We ran PET-OMat-S (machine-learned potential) on orthorhombic Pb₃ZnSe₄ [No. 38] and found that its unit cell volume is 475.1 Å³ and its number of formula units Z is 2.
We ran DFT-PBEsol on monoclinic In₄GaSb₂P₃ [No. 8] and found that its unit cell volume is 551.0 Å³ and its number of formula units Z is 2.
When Ca3Mg [P-6m2] is calculated with DFT-HSE06, the cell volume V is 157.1 Å³ and the number of formula units Z is 1.
When tetragonal TlCu₁₆B₁₅Se₃₂ [No. 82] is calculated with r2SCANh, the volume of the conventional unit cell is 2221 Å³ and the number of formula units Z is 2.
We ran DFT-r2SCAN on orthorhombic Ca₂PdSi [No. 38] and found that its volume of the conventional unit cell is 198.6 Å³ and its number of formula units Z is 2.
When trigonal Cs₂Au₂Sb [No. 164] is calculated with DFT-r2SCAN, the cell volume is 397.6 Å³ and the number of formula units Z is 2.
We ran DFT-PBE on SnGeSi2O8 [C2] and found that its volume of the conventional unit cell is 390.4 Å³ and its number of atoms in the cell is 24.
When trigonal In₄N₂PSb [No. 156] is calculated with DFT-PBEsol, the unit cell volume is 173.8 Å³, the number of formula units Z is 1 and the volume per atom is 21.73 Å³.
We ran r2SCAN+rVV10 on trigonal Sb₂B₃N₃TeI [No. 150] and found that its unit cell volume is 426.0 Å³, its number of formula units Z is 2 and its volume per atom is 21.30 Å³.
When monoclinic HfZr₂TiSi₄ [No. 6] is calculated with MACE-MPA-0 (machine-learned potential), the conventional cell volume (8 atoms) is 134.2 Å³ and the volume per atom is 16.78 Å³.
When orthorhombic CsK₂AuO₂ [No. 62] is calculated with DFT-r2SCAN, the cell volume is 571.4 Å³ and the number of atoms in the cell is 24.
When chalcopyrite LiInSe₂ is calculated with DFT-PBE, the unit-cell volume (16 atoms) is 432.8 Å³.
When rhombohedral Cs₃KHf₄Te₈ [No. 160] is calculated with DFT-PBEsol, the unit cell volume (hexagonal axes) is 1537 Å³, the number of atoms in the cell is 48 and the volume per atom is 32.01 Å³.
When tetragonal Ti₄CrMoNi₂ [No. 123] is calculated with MS-B86bl (remark: doubtful: the cells may be in different spin or electronic states, so their differences needn't come from the stated change), the unit cell volume is 113.0 Å³ and the number of formula units Z is 1.
When tetragonal TlPbBr₃ [No. 140] is calculated with PET-OMAD-S (machine-learned potential), the cell volume (20 atoms) is 731.3 Å³ and the volume per atom is 36.57 Å³.
When orthorhombic KGaSb₄ [No. 62] is calculated with DFT-r2SCAN, the volume of the unit cell is 803.0 Å³ and the number of atoms in the cell is 24.
We ran MACE-MPA-0 (machine-learned potential) on rhombohedral In₂RuFeO₆ [No. 146] and found that its unit cell volume (hexagonal axes) is 361.7 Å³ and its number of atoms in the cell is 30.
We ran SevenNet-0 (machine-learned potential) on In2GaAlSe6 [P-6m2] and found that its unit cell volume (10 atoms) is 254.2 Å³ and its volume per atom is 25.42 Å³.
When CsCl-type CsI [No. 221] is calculated with PET-OMAD-S (machine-learned potential), the unit cell volume (Z = 1) is 91.25 Å³.
When B3 BeS is calculated with DFT-PBEsol, the conventional cell volume is 113.4 Å³, the number of formula units Z is 4 and the volume per atom is 14.18 Å³.
We ran DFT-PBEsol on Sc2Te [P63/mmc] and found that its unit cell volume is 150.7 Å³ and its number of formula units Z is 2.
We ran DFT-PBEsol on rhombohedral RbIrF₆ [No. 166] and found that its unit-cell volume (hexagonal axes, Z = 3) is 401.1 Å³.
When cubic diamond (C) is calculated with DFT (LDA), the unit cell volume is 44.28 Å³ and the number of atoms in the cell is 8.
When tetragonal La₅Ga₂Bi [No. 140] is calculated with DFT-r2SCAN, the volume of the unit cell (32 atoms) is 1019 Å³.